DFT results

AlAs₁₋ₓSbₓ (x = 0.3125)–InₓGa₁₋ₓAs (x = 0.5625) heterointerface, (001) orientation, at the in-plane lattice constant of InP; HSE06 + SOC; electron barrier from the first layer into the second layer: -0.793 eV; hole barrier from the first layer into the second layer: -0.130 eV; calculated band gap E_g of the first layer: 1.523 eV; calculated band gap E_g of the second layer: 0.601 eV
Ag₃Ni₂RhO₆ (#12); r²SCAN+U; mean Bader basin volume V_Bader of Ag: 15.8 Å^3; mean Bader basin volume V_Bader of Ni: 8.2 Å^3; mean Bader basin volume V_Bader of Rh: 10.5 Å^3; mean Bader basin volume V_Bader of O: 10.3 Å^3
Y₃ScO₆ (#36), p-type carriers; HSE06 + SOC; S (600 K, doping 1e+18 cm⁻³): 736 uV/K; S (600 K, doping 1e+19 cm⁻³): 538 uV/K; S (600 K, doping 1e+20 cm⁻³): 340 uV/K; S (600 K, doping 1e+21 cm⁻³): 150 uV/K
KGdW2O8 (C2/c), at 300 K; DFT-r2SCAN; 50% quantile of the κ_L-weighted phonon frequency distribution: 51 cm⁻¹; 90% quantile of the κ_L-weighted phonon frequency distribution: 327 cm⁻¹
BaSi₆N₈O (#44), at a pressure of 6 GPa; DFT-PBEsol; lowest zone-centre optic mode frequency (negative when imaginary): 61.89 cm⁻¹; average electronic part of the relative permittivity: 4.300; direction-averaged n(0): 2.074
alpha-Si3N4 (P31c), Rh on Si's site, site 6c at 0.08 0.51 0; DD-RSH-CAM; (0/+) CTL above the VBM: 1.94 eV; (0/+) CTL below the CBM: 5.36 eV; (-/0) CTL above the VBM: 2.99 eV; (-/0) CTL below the CBM: 4.30 eV; (2-/-) CTL above the VBM: 4.62 eV; (2-/-) CTL below the CBM: 2.67 eV
LaAl₁₂O₁₉ (#186), (10-10) slab, top layer La (out of LaAl₆O₂), then O, a half-occupied layer of O, Al₆O₂ (out of LaAl₆O₂) and 2 O; DFT-r2SCAN; local moment on the lanthanum atoms nearest the surface: 0.00 μB
CsNdS₂ (#166); r²SCAN+rVV10; Cs root mean square displacement (1D RMSD) at 298 K: 0.131 Å; Nd root mean square displacement (1D RMSD) at 298 K: 0.090 Å; S root mean square displacement (1D RMSD) at 298 K: 0.098 Å